Simulation summary

Ni11Fe4S16 [P-3m1] (double counting: fixed, kelvin: 600) was studied in PBEsol+DMFT at 600 K with a fixed double counting, where its magnetic-ion share of the DMFT DOS at the gap edge where that share is smaller (0 if gapless or if a wide band sets the gap) equals 0.0 %.
MgFe4Al8 [I4/mmm] (u: 6.6, double counting: fixed, kelvin: 600) was studied in PBEsol+DMFT at 600 K with U = 6.6 eV and a fixed double counting, where its magnetic-ion share of the DMFT DOS at the gap edge where that share is smaller (0 if gapless or if a wide band sets the gap) equals 0.0 %.
CoSbO4 [I41md] (double counting: following, kelvin: 600) was studied in PBEsol+DMFT at 600 K, where its magnetic-ion share of the DMFT DOS at the gap edge where that share is smaller (0 if gapless or if a wide band sets the gap) equals 0.0 %.
Within PBEsol+DMFT at 1200 K, La2MgMnO6 [P21/c] (double counting: following, kelvin: 1200) is found to have a magnetic-ion share of the DMFT DOS at the gap edge where that share is smaller (0 if gapless or if a wide band sets the gap) of 62 %.
Within PBEsol+DMFT at 600 K, CrBr3 [R-3] (double counting: following, kelvin: 600) is found to have a magnetic-ion share of the DMFT DOS at the gap edge where that share is smaller (0 if gapless or if a wide band sets the gap) of 60 % and a DMFT lasting moment m averaged over the Cr sites of 3.1 μ_B.
KMnCl3 [Pnma] (double counting: following, kelvin: 600) was studied in PBEsol+DMFT at 600 K, where its magnetic-ion share of the DMFT DOS at the gap edge where that share is smaller (0 if gapless or if a wide band sets the gap) equals 46 % and its DMFT lasting moment m averaged over the Mn sites equals 4.9 μ_B.
Fe3Co [P4/mmm] (double counting: fixed, kelvin: 600) was studied in PBEsol+DMFT at 600 K with a fixed double counting, where its magnetic-ion share of the DMFT DOS at the gap edge where that share is smaller (0 if gapless or if a wide band sets the gap) equals 0.0 %.
Within PBEsol+DMFT at 600 K with a fixed double counting, Fe9Ir7 [Pm-3m] (double counting: fixed, kelvin: 600) is found to have a magnetic-ion share of the DMFT DOS at the gap edge where that share is smaller (0 if gapless or if a wide band sets the gap) of 0.0 %.
Within PBEsol+DMFT at 600 K with a fixed double counting, YFe4Pt2 [P42/mnm] (double counting: fixed, kelvin: 600) is found to have a magnetic-ion share of the DMFT DOS at the gap edge where that share is smaller (0 if gapless or if a wide band sets the gap) of 0.0 % and a DMFT lasting moment m averaged over the Fe sites of 2.4 μ_B.
Within PBEsol+DMFT at 600 K with U = 7.2 eV and a fixed double counting, CoNi5Ir [Cm] (u: 7.2, double counting: fixed, kelvin: 600) is found to have a magnetic-ion share of the DMFT DOS at the gap edge where that share is smaller (0 if gapless or if a wide band sets the gap) of 0.0 %.
Within PBEsol+DMFT at 600 K, MoN [Pnma] (double counting: following, kelvin: 600) is found to have a magnetic-ion share of the DMFT DOS at the gap edge where that share is smaller (0 if gapless or if a wide band sets the gap) of 0.0 %.
Within PBEsol+DMFT at 600 K with a fixed double counting, Mn4Ge [I4/m] (double counting: fixed, kelvin: 600) is found to have a magnetic-ion share of the DMFT DOS at the gap edge where that share is smaller (0 if gapless or if a wide band sets the gap) of 0.0 %.
Within PBEsol+DMFT at 600 K, Mn2CrSe3 [P63/mcm] (double counting: following, kelvin: 600) is found to have a magnetic-ion share of the DMFT DOS at the gap edge where that share is smaller (0 if gapless or if a wide band sets the gap) of 0.0 %.
Na2MnCl4 [Pbam] (double counting: following, kelvin: 600) was studied in PBEsol+DMFT at 600 K, where its magnetic-ion share of the DMFT DOS at the gap edge where that share is smaller (0 if gapless or if a wide band sets the gap) equals 0.0 % and its DMFT lasting moment m averaged over the Mn sites equals 4.9 μ_B.
Within PBEsol+DMFT at 600 K with a fixed double counting, NiTi4S8 [C2/m] (double counting: fixed, kelvin: 600) is found to have a magnetic-ion share of the DMFT DOS at the gap edge where that share is smaller (0 if gapless or if a wide band sets the gap) of 0.0 %.
LiNi2Si [Fm-3m] was studied in PBEsol+DMFT at 600 K with a fixed double counting, where its magnetic-ion share of the DMFT DOS at the gap edge where that share is smaller (0 if gapless or if a wide band sets the gap) equals 0.0 %.
Within PBEsol+DMFT at 600 K, Ca2CrSbO6 [P21/m] is found to have a magnetic-ion share of the DMFT DOS at the gap edge where that share is smaller (0 if gapless or if a wide band sets the gap) of 45 % and a DMFT lasting moment m averaged over the Cr sites of 2.9 μ_B.
Within PBEsol+DMFT at 600 K, MnP2O6 [C2/c] (double counting: following, kelvin: 600) is found to have a magnetic-ion share of the DMFT DOS at the gap edge where that share is smaller (0 if gapless or if a wide band sets the gap) of 0.0 % and a DMFT lasting moment m averaged over the Mn sites of 4.9 μ_B.
Within PBEsol+DMFT at 600 K with a fixed double counting, Fe2Ni2SiP [P21/m] (double counting: fixed, kelvin: 600) is found to have a magnetic-ion share of the DMFT DOS at the gap edge where that share is smaller (0 if gapless or if a wide band sets the gap) of 0.0 %.
Within PBEsol+DMFT at 1200 K, rhombohedral CoZrF6 [R-3] (double counting: following, kelvin: 1200) is found to have a magnetic-ion share of the DMFT DOS at the gap edge where that share is smaller (0 if gapless or if a wide band sets the gap) of 1 %.
Within PBEsol+DMFT at 300 K, AlCrO3 [R-3] (double counting: following, kelvin: 300) is found to have a magnetic-ion share of the DMFT DOS at the gap edge where that share is smaller (0 if gapless or if a wide band sets the gap) of 84 %.
Within PBEsol+DMFT at 600 K, NaFe2F6 [P312] (double counting: following, kelvin: 600) is found to have a magnetic-ion share of the DMFT DOS at the gap edge where that share is smaller (0 if gapless or if a wide band sets the gap) of 96 %.
Within PBEsol+DMFT at 600 K with a fixed double counting, TiVSn [I4mm] (double counting: fixed, kelvin: 600) is found to have a magnetic-ion share of the DMFT DOS at the gap edge where that share is smaller (0 if gapless or if a wide band sets the gap) of 0.0 %.
ScFe6Ga6 [Immm] (double counting: fixed, kelvin: 600) was studied in PBEsol+DMFT at 600 K with a fixed double counting, where its magnetic-ion share of the DMFT DOS at the gap edge where that share is smaller (0 if gapless or if a wide band sets the gap) equals 0.0 %.